When an aluminum substitutional on zinc in CsErZnSe3 (Cmcm, #63) is calculated with r2SCAN+rVV10 with HSE06 band edges (remark: further charges may be stable; 4f levels left out), the ε(+/-) − E_v is 2.80 eV and the E_c − ε(+/-) is 0.25 eV.
We ran r2SCAN+rVV10 with HSE06 band edges on InGaP2(100) [zincblende (110)] grown on tetragonal BaTiO3(100), coincidence cell 4 and found that its valence band lineup (film measured from the substrate) is 2.21 eV and its conduction band lineup (film measured from the substrate) is 0.705 eV.
When Zn2Si2PSb2As (P1) (P1 order with 50% unlike pairs) is calculated with r2SCAN meta-GGA, the atomic volume is 23.6 Å³/atom.
We ran r2SCAN meta-GGA on BaLa2CuS5 (I4/mcm, #140) and found that its La quadrupolar coupling constant C_Q (absolute value) is 22.6 MHz, its highest-frequency La NQR line is 4.75 MHz, its principal EFG component V_zz at the Cu site is 2.31 ×10²¹ V/m², its Cu-site field-gradient asymmetry parameter is 0.00, its Cu quadrupolar coupling constant C_Q (absolute value) is 12.3 MHz and its highest-frequency Cu NQR line is 6.13 MHz.
When Hg vacancy in HgCdSeS (R3m) (in the growth that favours it most) is calculated with r2SCAN+rVV10 with HSE06 band edges (remark: further charges may be stable), the defect formation energy with E_F halfway between the VBM and CBM is 1.41 eV.
When TiW5Cr6 (Immm, #71) is calculated with r2SCAN meta-GGA, the ⟨V_Bader⟩(Ti) is 9.5 Å3, the ⟨V_Bader⟩(W) is 17.2 Å3 and the ⟨V_Bader⟩(Cr) is 11.4 Å3.
When the TiN(001)/ZnF2(100) (rutile type) interface is calculated with r2SCAN+rVV10 with HSE06 band edges, the n-type SBH is 1.26 eV.
When Ni5SbTe2 (I4/mmm, #139) is calculated with r2SCAN+rVV10, the DOS at E_F with SOC is 0.65 per eV per atom.